First-principles data

[DFT-r2SCAN] Mg3Pd4Ga2 (P-3m1, no. 164): volume of the unit cell = 138.8 Å³, number of formula units Z = 1, volume per atom = 15.42 Å³
[DFT-PBEsol] Cd4PbS4Se (R3m, no. 160): volume of the unit cell (hexagonal axes) = 806.9 Å³, number of formula units Z = 3
[r2SCAN+U] GdCuMg2Mo6O16 (P3m1): volume of the unit cell = 300.3 Å³, number of atoms in the cell = 26
[DFT-r2SCAN] ordered ScSe0.5Te0.5 (C2/m, no. 12): volume of the unit cell (8 atoms) = 182.7 Å³
[r2SCAN+rVV10] K2GeP2 (Ibam, no. 72): volume of the unit cell (20 atoms) = 557.0 Å³
[BLYP] Pb3HfZr2O9 (Cmmm, no. 65): volume of the unit cell = 453.6 Å³, number of formula units Z = 2
[DFT-PBEsol] Y2GaAlN4 (C2/m, no. 12): volume of the unit cell = 184.7 Å³, number of formula units Z = 2
[DFT-PBEsol] V5Au7 (C2/m): volume of the unit cell (24 atoms) = 368.2 Å³, volume per atom = 15.34 Å³
[DFT-r2SCAN] KLi2NbS4 (I-42m, no. 121): volume of the unit cell (Z = 2) = 381.3 Å³, volume per atom = 23.83 Å³
[SevenNet-0 (machine-learned potential)] Sr2Pd2In (C2/c, no. 15): volume of the unit cell = 528.5 Å³, number of atoms in the cell = 20
[PET-OMat-S (machine-learned potential)] MgZnSSe (P4/mmm, no. 123): volume of the unit cell = 75.21 Å³, number of formula units Z = 1, volume per atom = 18.80 Å³
[PET-MAD-S 1.6 (machine-learned potential)] Mg3CdZn2S6 (Cm, no. 8): volume of the unit cell = 529.4 Å³, number of formula units Z = 2
[HSE12] Al9Ni4Pt2 (R3): volume of the unit cell (hexagonal axes) = 644.1 Å³, number of atoms in the cell = 45
[r2SCAN+rVV10] Fe3TaSe5 (Pc, no. 7): volume of the unit cell = 426.1 Å³, number of formula units Z = 2
[DFT-HSE06] CdTe (R3m, no. 160): volume of the unit cell (hexagonal axes, Z = 9) = 636.4 Å³
[MACE-MPA-0 (machine-learned potential)] TiSi (Cmmm, no. 65): volume of the unit cell = 57.73 Å³, number of formula units Z = 2, volume per atom = 14.43 Å³
[rSCAN] B2 PdCu: volume of the unit cell (Z = 1) = 26.59 Å³, volume per atom = 13.30 Å³
[DFT-r2SCAN] LaZn2 (Imma, no. 74): volume of the unit cell = 264.5 Å³, number of atoms in the cell = 12, volume per atom = 22.04 Å³
[r2SCAN+rVV10] Ag3PbSe4 (I-42m, no. 121): volume of the unit cell (16 atoms) = 438.1 Å³
[DFT-PBEsol] BaAu2O2 (I41/amd): volume of the unit cell = 370.6 Å³, number of formula units Z = 4, volume per atom = 18.53 Å³
[r2SCAN+rVV10] Cs3PuBr7 (Cm, no. 8): volume of the unit cell (22 atoms) = 902.4 Å³
[HSE06+D3] Hg5Te4Se (R3m): volume of the unit cell (hexagonal axes) = 971.7 Å³, number of formula units Z = 3
[DFT (LDA)] GeSi3 (Pmn2_1, no. 31): volume of the unit cell = 160.5 Å³, number of formula units Z = 2, volume per atom = 20.06 Å³
[MS0] chalcopyrite MgGeP2: volume of the unit cell = 351.8 Å³, number of atoms in the cell = 16
[DFT-r2SCAN] Ti2V5W5Cd6 (Amm2, no. 38): volume of the unit cell (Z = 2) = 612.7 Å³
[DFT-r2SCAN] TiMg (Pm-3m, no. 221): volume of the unit cell (2 atoms) = 37.55 Å³
[DFT-r2SCAN] NiYScSiO6 (R3, no. 146): volume of the unit cell (hexagonal axes, 30 atoms) = 301.1 Å³, volume per atom = 10.04 Å³
[DFT-r2SCAN] KCd4Pb (Cmcm, no. 63): volume of the unit cell (24 atoms) = 698.9 Å³
[WC] SnPb2CGe2 (I-4m2, no. 119): volume of the unit cell = 320.1 Å³, number of formula units Z = 2
[DFT-PBEsol] NiNbVO6 (P1, no. 1): volume of the unit cell = 101.0 Å³, number of formula units Z = 1, volume per atom = 11.22 Å³
[PET-OMAD-S+D3(BJ) (machine-learned potential)] Cs2TeBr4I2 (I4/mmm, no. 139): volume of the unit cell = 635.1 Å³, number of atoms in the cell = 18, volume per atom = 35.28 Å³
[PET-OMat-S+D3(BJ) (machine-learned potential)] HfSnO4 (P-42_1m, no. 113): volume of the unit cell = 150.0 Å³, number of atoms in the cell = 12